With r2SCAN+rVV10 shifted to the HSE06 gap, we obtain for Tl2SrCeS4 (space group No. 10) a long-wavelength refractive index of 2.60, an optical permittivity ε_opt of 6.74, an index of refraction at 589 nm of 2.98, a long-wavelength Δn of 0.193, a Δn(589 nm) of 0.387 and an E_onset (direct absorption, α = 1/μm) of 1.82 eV.
Calculations on Tl6TeS2 (space group No. 157) with r2SCAN+rVV10 yield a splitting of the top two valence bands of 0.21 eV.
Calculations on Sc8AsP3Se4 (space group No. 166) with DFT (PBEsol) yield a formation energy from the elements of -1.68 eV atom⁻¹.
With hybrid DFT (HSE06), we obtain for Y4MgS7 (space group No. 8) a theoretical direct band gap of 2.29 eV and a theoretical electronic band gap Eg with SOC included of 1.82 eV.
With r2SCAN+rVV10, we obtain for (NH4)2SrFe(CN)6 (space group No. 14) an average QTAIM charge of Sr of 1.69 e, an average QTAIM charge of Fe of 1.04 e, an average QTAIM charge of C of 0.85 e, an average QTAIM charge of N of -1.48 e and an average QTAIM charge of H of 0.50 e.
With DFT (r2SCAN), we obtain for Co4NiIn5 (space group P4/mmm) a DOS at EF of 0.50 per eV per atom.
Calculations on Na2SrMnI6 (space group No. 146) with r2SCAN+U+rVV10 yield an effective mass of electrons in the (001) plane of 3.5 m_0 and an effective mass of electrons along the crystallographic c axis of 8.9 m_0.
With DFT (r2SCAN), we obtain for MnAgAu2 (space group Fm-3m) a DOS at EF of 0.30 per eV per atom.
Calculations on Sr5Rh3 (space group No. 193) with DFT (r2SCAN) yield a ρλ along the worst axis of 64.2 ×10⁻¹⁶ Ω m².
Calculations on Hf3MoB4 (space group Pm) with DFT (r2SCAN) yield a bulk elastic modulus of 226 GPa.
Calculations on LiAg2VS4 (space group No. 121) with DFT (r2SCAN) yield an E above hull of 7 meV/atom, a cohesive energy of the solid of 3.72 eV atom⁻¹ and a density of 3.84 g/cm³.
Calculations on infinite-layer SrCuO2 (space group No. 123) with hybrid DFT (HSE06) yield a V/N of 13.2 Å³/atom.